{"formula": "ScRu2Sb", "sg": "Fm-3m", "xc": "r2SCAN meta-GGA", "nearest-neighbour Ru–Sb distance [Å]": 2.75, "nearest-neighbour Sc–Ru distance [Å]": 2.75}
{"formula": "Nd3Se4", "sg": "I-43d", "xc": "r2SCAN+rVV10", "average Bader volume of Nd [Å^3]": 19.7, "average Bader volume of Se [Å^3]": 29.2}
{"formula": "YAuS2", "sg": "P2/m, no. 10", "xc": "r2SCAN meta-GGA", "volume per atom [Å3/atom]": 23.4}
{"formula": "P63/mmc C(0001) on P63mc CdS(0001)A", "xc": "r2SCAN+rVV10", "minimum interfacial distance [Å]": 3.42, "interface dipole (ID) [eV]": -0.62}
{"formula": "hcp Mn", "sg": "P63/mmc, no. 194", "xc": "DFT (PBEsol)", "C13 [GPa]": 182.8, "C33 [GPa]": 567.0, "C44 [GPa]": 124.4, "ν_VRH": 0.316, "longitudinal sound velocity vl (polycrystalline) [km s⁻¹]": 7.414, "polycrystalline shear wave velocity [km s⁻¹]": 3.848, "experimental value": "Mn (A12, I-43m): longitudinal speed of sound = 5560 m/s; Mn (I-43m): Poisson's ratio = 0.24 (polycrystal, derived from measured elastic moduli); Mn (complex cubic, I-43m): transverse speed of sound = 3332 m/s (polycrystal)"}
{"formula": "half-Heusler MgAuSn", "sg": "F-43m", "case": "(331) surface", "xc": "r2SCAN meta-GGA", "surface energy γ [J/m^2]": 0.90}
{"formula": "Mg2Ni6B", "sg": "Fm-3m", "xc": "r2SCAN meta-GGA", "ε2^inter(0.5 eV)": 41, "ε2^inter(0.75 eV)": 63, "ε2^inter(1 eV)": 78, "ε2^inter(1.25 eV)": 46, "ε2^inter(1.5 eV)": 26, "ε2^inter(2 eV)": 17}
{"formula": "C20H12FeN8Pt", "sg": "P-1, no. 2", "xc": "r2SCAN+rVV10", "hull distance [meV/atom]": 250, "energy of cohesion [eV/atom]": 5.43, "volumetric mass density [g/cc]": 2.25, "formation energy per atom including spin-orbit coupling [eV/atom]": 0.083}
{"formula": "C15 LaPt2", "sg": "Fd-3m", "case": "(111) surface, ending in half a plane of La over 3 Pt", "xc": "r2SCAN meta-GGA", "electron work function [eV]": 2.49}
{"formula": "NiMnTeS", "sg": "R3m, no. 160", "xc": "HSE06 hybrid DFT", "theoretical band-gap energy [eV]": 0.00}
{"formula": "Ca2RhCuN", "sg": "P4/mmm, no. 123", "xc": "r2SCAN meta-GGA", "zz component of the Cu electric-field-gradient tensor in its principal axis system [×10²¹ V/m²]": -0.41, "(Vxx − Vyy)/Vzz at the Cu site": 0.00, "absolute value of eQV_zz/h at the copper nucleus [MHz]": 2.18, "frequency of the uppermost Cu NQR line [MHz]": 1.09, "zz component of the N electric-field-gradient tensor in its principal axis system [×10²¹ V/m²]": -3.03, "(Vxx − Vyy)/Vzz at the N site": 0.00}
{"formula": "Tm(OH)2Br", "sg": "P21/m", "xc": "HSE06 hybrid DFT", "remark": "4f levels left out", "theoretical band-gap energy [eV]": 5.28}